First-principles data

rhombohedral HgMgSeS (No. 160) was studied in r²SCAN+rVV10, where its E(VB) − E(VB−1) equals 0.00 eV.

orthorhombic BaVO$_5$SeF (No. 61) was studied in r2SCAN, where its E(VB) − E(VB−1) equals 0.00 eV.

orthorhombic CaGeSe$_2$ (No. 31) was studied in r²SCAN+rVV10, where its E(VB) − E(VB−1) equals 0.16 eV.

Within r²SCAN+rVV10, orthorhombic ordered Sr$_{0.75}$Ca$_{0.25}$S (No. 65) is found to have an E(VB) − E(VB−1) of 0.00 eV.